First-principles data

r2SCAN predicts that rhombohedral Al6PtGd2Si4 in R-3m, No. 166 has a Gd atomic magnetic moment μ(Gd) of 7.07 μ_B.
r2SCAN predicts that orthorhombic Cu3Pd3Fe2 in Immm, No. 71 has a Fe atomic magnetic moment μ(Fe) of 3.14 μ_B.
r2SCAN gives monoclinic PdCd2Na3O6 in C2/m, No. 12 a Cd atomic magnetic moment μ(Cd) of 0.03 μ_B and a Pd atomic magnetic moment μ(Pd) of 0.15 μ_B.
r2SCAN+U gives orthorhombic MnNiCuO4 in Imma, No. 74 a Cu atomic magnetic moment μ(Cu) of -0.54 μ_B, a Ni atomic magnetic moment μ(Ni) of 1.56 μ_B and a Mn atomic magnetic moment μ(Mn) of 2.75 μ_B.